DFT results

Q: What does DFT (PBEsol) give for La3MoO6 (R-3, rhombohedral) (remark: not the ground state)?
A: The magnetic moment is 3.0 μB per formula unit.

Q: What does r2SCAN+U give for Y4CoCr3O12 (P-1)?
A: The magnetic moment is 3.0 μB per formula unit.

Q: What does optB88-vdW+SOC give for Y2MnNi4Sb3 (P-4m2) (remark: another spin order may be lower)?
A: The total spin moment per formula unit is 3.60 μB.

Q: What does r2SCAN meta-GGA give for CsInBr2 (Imma)?
A: The net moment per formula unit is 0.00 μB.

Task: estimate the r2SCAN meta-GGA result for AcRhGe3 (Pm-3n, cubic).
Answer: magnetic moment 0.00 μB/formula unit

Q: What does r2SCAN meta-GGA give for AgMgGaSe3 (Cm, monoclinic)?
A: The magnetic moment per formula unit is 0.00 μB.

Q: What does r2SCAN meta-GGA give for InRuF6 (R-3)?
A: The total spin moment is 1.00 μB per formula unit.

Q: What does r2SCAN meta-GGA give for KSr2F6 (Immm, orthorhombic)?
A: The total magnetic moment is 1.00 μB/formula unit.

Q: What does r2SCAN meta-GGA give for ZrCrGe (P4/nmm, tetragonal)?
A: The net magnetisation is 0.00 μB per formula unit.

Q: What does r2SCAN meta-GGA give for Ca2ZnRhO6 (P2_1/c, monoclinic)?
A: The net magnetisation is 0.00 μB per formula unit.

Task: estimate the r2SCAN+rVV10 result for NaAg (Fm-3m, cubic).
Answer: magnetic moment per formula unit 0.00 μB

Task: estimate the r2SCAN meta-GGA result for TiRuC (P-62m, hexagonal).
Answer: total magnetic moment 0.08 μB per formula unit

Task: estimate the DFT (PBEsol) result for MnRhCoGe (F-43m, cubic).
Answer: net moment per formula unit 5.00 μB

Task: estimate the HISS result for Ir2CoPdSi2 (P3m1, trigonal) (remark: another spin order may be lower).
Answer: magnetic moment 1.95 μB/formula unit

Task: estimate the r2SCAN meta-GGA result for BaAgGe (P6_3/mmc, hexagonal).
Answer: magnetic moment 0.00 μB per formula unit

Task: estimate the r2SCAN meta-GGA result for GeIrO3 (Pmn21).
Answer: net magnetisation 0.00 μB per formula unit

Task: estimate the r2SCAN meta-GGA result for LaW4Mo2N9 (Amm2, orthorhombic).
Answer: magnetic moment 0.00 μB/formula unit

Task: estimate the r2SCAN meta-GGA result for Ca7BeNb8F48 (P1) (remark: the magnetic order is undecided).
Answer: total spin moment 8.00 μB per formula unit

Q: What does r2SCAN+rVV10 give for Li8NbO6 (P-1, triclinic)?
A: The total spin moment per formula unit is 0.00 μB.

Q: What does r2SCAN meta-GGA give for Cr2IrAl2B2 (Cmmm, orthorhombic)?
A: The magnetic moment is 0.81 μB per formula unit.

Task: estimate the HSE06 hybrid DFT result for Sb2O5 (C2/c).
Answer: magnetic moment 0.00 μB/formula unit

Task: estimate the r2SCAN meta-GGA result for rock-salt ErSb (Fm-3m) (remark: 4f moments left out).
Answer: total magnetic moment per formula unit 0.00 μB

Task: estimate the revPBE+D3 result for CeRhAs (Pnma).
Answer: net magnetic moment 0.00 μB per formula unit

Task: estimate the r2SCAN meta-GGA result for Rb2NaSnF6 (Fm-3m, cubic).
Answer: magnetic moment 0.00 μB/formula unit